First-principles data

- FeN2 (Pnnm), (101) surface, ending in N over Fe: DFT (r2SCAN) mean in-plane tensile surface stress -1.4 N/m
- Na5UTe5 (C2/m): r2SCAN+rVV10 highest spin moment in any atom-centred sphere 1.72 μB
- HfBe5 (P6/mmm), holes: r2SCAN+SOC (remark: The undoped crystal's own electrons and holes change the coefficient by 10 μV/K or more up to 10²¹ per cm³ at 300 K, up to 10²¹ at 600 K and up to 10²¹ at 900 K, and the second set's often at heavier doping and lower temperature too. Those values hang on the overlap, and on giving electrons and holes the same relaxation time. HSE06 gives these bands no gap) peak τ-scaled power factor σS²/τ at room temperature 3.2 ×10¹⁰ W/(m K² s), peak τ-scaled power factor σS²/τ at 600 K 8.9 ×10¹⁰ W/(m K² s), peak τ-scaled power factor σS²/τ at 900 K 13 ×10¹⁰ W/(m K² s)
- SrIn$_{3}$ (P6$_{3}$/mmc, No. 194): DFT (r2SCAN) number of 5s electrons per indium atom in filled states 1.3, occupied In 5s band centre relative to E$_{F}$ -4.85 eV, number of 5p electrons per indium atom in filled states 2.1, occupied In 5p band centre relative to E$_{F}$ -2.47 eV
- Hf4C3S (R-3m): DFT (r2SCAN) hyperbolic bandwidth 0.04 eV, mean imaginary dielectric constant ε₂ due to interband transitions at wavelengths of 800 to 2500 nm 28
- Ru$_{3}$CoNiAl$_{5}$ (P4mm, No. 99): AM05 (remark: doubtful: it includes the strain energy of another functional's geometry) ΔE$_{f}$ -0.6 eV atom⁻¹
- LaPt2Si (Cmcm): DFT (r2SCAN) ΔE$_{f}$ -1.2 eV atom⁻¹
- InSbSeTe$_{2}$ (R-3m, No. 166), isolated sheet, number of layers: 1: r2SCAN+D3(BJ) energy of cleavage 0.3 J/m²
- LaPd$_{6}$Ge$_{4}$ (P-6m2, No. 187): DFT (r2SCAN) DOS at the Fermi level 0.49 per eV per atom
- ordered Cs$_{0.5}$Na$_{0.5}$MgAs (P4mm, No. 99): r2SCAN+rVV10 closest Mg–As contact distance 2.65 Å, closest Na–Mg contact distance 3.24 Å, closest Cs–As contact distance 3.66 Å
- TiNi$_{3}$Al$_{2}$ (P-3m1, No. 164): DFT (r2SCAN) K$_{0}$ 179 GPa
- Pd13Te3 (Fd-3m), Br substituting for Te (site 2 of 2), 1 in 6: DFT (r2SCAN) lattice constant a 12.79 Å, average bond length at the dopant site (8 nearest neighbors) 2.764 Å, ΔV$_{atom}$/V$_{atom}$ -0.023 %